Calculations on HfInO6Ta (space group P-31c) with DFT (r2SCAN) yield a shear modulus of elasticity of 83.8 GPa, a modulus of elasticity of 217 GPa, a transverse contraction ratio of 0.30, a crystal density of 8.53 g/cc, a bulk modulus B of 169 GPa and a universal elastic anisotropy index of 0.30.
Calculations on a Sn vacancy (VSn) in Cu2HgSe2SnTe2 (space group C2) with hybrid DFT (HSE06) (remark: further charges may be stable) yield a transition level ε(2+/1+) measured from the VBM of 0.31 eV and a transition level ε(2+/1+) measured down from the CBM of 0.06 eV.